Simulation summary

Q: What does PBEsol give for Ga7N2P2As3 in R3m (+0.75% equibiaxial strain in (0001))?
A: The wavenumber of the lowest-lying optical phonon at the Brillouin zone centre (negative if imaginary) is 37.45 cm-1.

Task: estimate the r2SCAN result for Ra2LaBiO6 in R-3.
Answer: wavenumber of the lowest-lying optical phonon at the Brillouin zone centre (negative if imaginary) 16.54 cm-1, mean electronic dielectric constant ε∞ 4.498, orientationally averaged refractive index in the long-wavelength limit 2.121 and linear birefringence (e-ray index minus o-ray index) -0.015

Q: What does PBEsol give for Heusler TiCo2Al (+2% strain applied along the [110] axis)?
A: The wavenumber of the lowest-lying optical phonon at the Brillouin zone centre (negative if imaginary) is 212.0 cm-1.

Q: What does PBEsol give for Ba2HfSe4 in I4/mmm (+1.5% biaxial strain in the (001) plane, other dimensions held)?
A: The wavenumber of the lowest-lying optical phonon at the Brillouin zone centre (negative if imaginary) is -25.39 cm-1.

Q: What does PBEsol give for MgZrSiO5 in Cc?
A: The wavenumber of the lowest-lying optical phonon at the Brillouin zone centre (negative if imaginary) is 94.09 cm-1, the mean electronic dielectric constant ε∞ is 3.546 and the orientationally averaged refractive index in the long-wavelength limit is 1.883.

Q: What does PBEsol give for the rubidium gold chloride Rb2AuCl in P4/mmm?
A: The wavenumber of the lowest-lying optical phonon at the Brillouin zone centre (negative if imaginary) is 53.62 cm-1, the mean electronic dielectric constant ε∞ is 4.255, the orientationally averaged refractive index in the long-wavelength limit is 2.063 and the linear birefringence (e-ray index minus o-ray index) is -0.240.

Task: estimate the PBEsol result for MoPt2Au2 intermetallic in P-3m1 (+2% strain applied along the [1-100] axis).
Answer: wavenumber of the lowest-lying optical phonon at the Brillouin zone centre (negative if imaginary) 32.48 cm-1

Q: What does HSE06 give for 2H-Ag?
A: The wavenumber of the lowest-lying optical phonon at the Brillouin zone centre (negative if imaginary) is 69.82 cm-1.